At the GGA-PBEsol level, AgYO₂ (P6₃/mmc) shows a cell volume V (8 atoms) of 129.1 Å³ and a volume per atom of 16.13 Å³.

According to r²SCAN, Ga₂Cd₃AgY₃ (P-62m) has a cell volume V of 200.9 Å³ and a number of atoms in the cell of 9.

According to PET-OMAD-S (machine-learned potential), MgGeAs2 (P3m1) has a cell volume V (4 atoms) of 100.8 Å³ and a volume per atom of 25.21 Å³.

According to SevenNet-0 (machine-learned potential), Nb10PbSi (C2/m) has a cell volume V (24 atoms) of 438.6 Å³.